Computed values

r2SCAN with spin–orbit coupling gives Zn₃AsI₂Cl (Pm, no. 6) a spin splitting of the valence band of 0.00 meV, a conduction-electron spin splitting of 0.00 meV and a CB spin-splitting coefficient α of 0.08 eV Å.
r2SCAN with spin–orbit coupling gives Ca2W3O8 (Cm) a spin splitting of the valence band of 16 meV and a conduction-electron spin splitting of 43 meV.
r2SCAN with spin–orbit coupling predicts that Sr3GeO5 (P4/ncc) has a spin splitting of the valence band of 0.00 meV, a linear-in-k valence-band spin-splitting parameter of 0.00 eV Å, a conduction-electron spin splitting of 0.00 meV and a CB spin-splitting coefficient α of 0.00 eV Å.
r2SCAN with spin–orbit coupling predicts that NaLuMo₂O₈ (I4̄, no. 82) has a spin splitting of the valence band of 0.00 meV and a conduction-electron spin splitting of 0.00 meV.
r2SCAN with spin–orbit coupling predicts that KHTeO₃ (P1̄, no. 2) has a spin splitting of the valence band of 0.00 meV, a linear-in-k valence-band spin-splitting parameter of 0.00 eV Å, a conduction-electron spin splitting of 0.00 meV and a CB spin-splitting coefficient α of 0.00 eV Å.
r2SCAN with spin–orbit coupling gives Na3As-type trirubidium antimonide a spin splitting of the valence band of 0.00 meV, a linear-in-k valence-band spin-splitting parameter of 0.00 eV Å, a conduction-electron spin splitting of 0.00 meV and a CB spin-splitting coefficient α of 0.00 eV Å.
r2SCAN with spin–orbit coupling gives Cd₄SeF₆ (R3̄m, no. 166) a spin splitting of the valence band of 0.00 meV, a linear-in-k valence-band spin-splitting parameter of 0.00 eV Å, a conduction-electron spin splitting of 0.00 meV and a CB spin-splitting coefficient α of 0.00 eV Å.
r2SCAN with spin–orbit coupling predicts that C₈H₈Cl₂N₂ (P2₁/c, no. 14) has a spin splitting of the valence band of 0.00 meV, a linear-in-k valence-band spin-splitting parameter of 0.00 eV Å, a conduction-electron spin splitting of 0.00 meV and a CB spin-splitting coefficient α of 0.00 eV Å.
r2SCAN with spin–orbit coupling gives Ac₂O₂(O₂) (C2/m, no. 12) a spin splitting of the valence band of 0.00 meV, a linear-in-k valence-band spin-splitting parameter of 0.00 eV Å, a conduction-electron spin splitting of 0.00 meV and a CB spin-splitting coefficient α of 0.00 eV Å.
r2SCAN with spin–orbit coupling gives Fr₂PtH₆ (Fm3̄m, no. 225) a spin splitting of the valence band of 0.00 meV, a linear-in-k valence-band spin-splitting parameter of 0.00 eV Å, a conduction-electron spin splitting of 0.00 meV and a CB spin-splitting coefficient α of 0.00 eV Å.
r2SCAN with spin–orbit coupling gives Fr₃PaF₈ (I4/mmm, no. 139) a spin splitting of the valence band of 0.00 meV, a linear-in-k valence-band spin-splitting parameter of 0.00 eV Å, a conduction-electron spin splitting of 0.00 meV and a CB spin-splitting coefficient α of 0.00 eV Å.
r2SCAN with spin–orbit coupling gives C₂₀H₈O₆ (I4₁md, no. 109) a spin splitting of the valence band of 0.00 meV and a conduction-electron spin splitting of 1 meV.
r2SCAN with spin–orbit coupling gives Ba₂BiPaS₆ (C2/m, no. 12) a spin splitting of the valence band of 0.00 meV, a linear-in-k valence-band spin-splitting parameter of 0.00 eV Å, a conduction-electron spin splitting of 0.00 meV and a CB spin-splitting coefficient α of 0.00 eV Å.
r2SCAN with spin–orbit coupling gives Fr2NaAlP2 (Ibam) a spin splitting of the valence band of 0.00 meV, a linear-in-k valence-band spin-splitting parameter of 0.00 eV Å, a conduction-electron spin splitting of 0.00 meV and a CB spin-splitting coefficient α of 0.00 eV Å.
r2SCAN with spin–orbit coupling gives K₂Pt(IO₃)₆ (R3̄, no. 148) a spin splitting of the valence band of 0.00 meV, a linear-in-k valence-band spin-splitting parameter of 0.00 eV Å, a conduction-electron spin splitting of 0.00 meV and a CB spin-splitting coefficient α of 0.00 eV Å.
r2SCAN with spin–orbit coupling predicts that KGaH₂ (Cmcm, no. 63) has a spin splitting of the valence band of 0.00 meV, a linear-in-k valence-band spin-splitting parameter of 0.00 eV Å, a conduction-electron spin splitting of 0.00 meV and a CB spin-splitting coefficient α of 0.00 eV Å.
r2SCAN with spin–orbit coupling predicts that Cs₂Se₃ (Cmc2₁, no. 36) has a spin splitting of the valence band of 17 meV and a conduction-electron spin splitting of 2 meV.
r2SCAN with spin–orbit coupling predicts that Mg₃Sn₂O₇ (Cmc2₁, no. 36) has a spin splitting of the valence band of 3 meV and a conduction-electron spin splitting of 0.00 meV.
r2SCAN with spin–orbit coupling gives C₁₁H₁₀Cl₂N₂O₉ (P2₁2₁2, no. 18) a spin splitting of the valence band of 1 meV and a conduction-electron spin splitting of 0.00 meV.
r2SCAN with spin–orbit coupling gives Ca₂BiSbO₆ (R3, no. 146) a spin splitting of the valence band of 0.00 meV, a conduction-electron spin splitting of 76 meV and a CB spin-splitting coefficient α of 0.51 eV Å.
r2SCAN with spin–orbit coupling predicts that Cs₂RbPb₂Cl₇ (I4/mmm, no. 139) has a spin splitting of the valence band of 0.00 meV, a linear-in-k valence-band spin-splitting parameter of 0.00 eV Å, a conduction-electron spin splitting of 0.00 meV and a CB spin-splitting coefficient α of 0.00 eV Å.
r2SCAN with spin–orbit coupling predicts that titanium diphosphate (P2₁, no. 4) has a spin splitting of the valence band of 4 meV, a conduction-electron spin splitting of 4 meV and a CB spin-splitting coefficient α of 0.05 eV Å.
r2SCAN with spin–orbit coupling gives Na2TiSnCl8 (P2/m) a spin splitting of the valence band of 0.00 meV, a linear-in-k valence-band spin-splitting parameter of 0.00 eV Å, a conduction-electron spin splitting of 0.00 meV and a CB spin-splitting coefficient α of 0.00 eV Å.
r2SCAN with spin–orbit coupling gives LiRaH₃ (Pm3̄m, no. 221) a spin splitting of the valence band of 0.00 meV, a linear-in-k valence-band spin-splitting parameter of 0.00 eV Å, a conduction-electron spin splitting of 0.00 meV and a CB spin-splitting coefficient α of 0.00 eV Å.